Computed values

According to DFT-r2SCAN, SrTa2O6 (space group #12) has a volume of the unit cell of 264.5 Å³, a number of formula units Z of 2 and a volume per atom of 14.70 Å³.
According to DFT-r2SCAN, Y2Cr3O12 (space group C222) has a unit cell volume (Z = 2) of 563.0 Å³.
At the DFT-r2SCAN level, CaHOAt (space group C2/m) shows a unit cell volume of 358.2 Å³ and a number of formula units Z of 4.
According to DFT-HSE06, Sr4MgTe5 (space group #139) has a cell volume V (20 atoms) of 710.3 Å³.
According to DFT-r2SCAN, Na6H2Cl3F (space group #8) has a cell volume V of 431.3 Å³ and a number of formula units Z of 2.
According to DFT-r2SCAN, K2CuAs (space group Cmcm) has a unit-cell volume of 443.5 Å³ and a number of atoms in the cell of 16.
According to MACE-MPA-0 (machine-learned potential), Si3CSn2 (space group Cm) has a cell volume of 233.4 Å³ and a number of formula units Z of 2.
According to DFT-r2SCAN, Sr8Ir4CoCu3 (space group #160) (remark: doubtful) has a volume of the unit cell (hexagonal axes, 48 atoms) of 1501 Å³.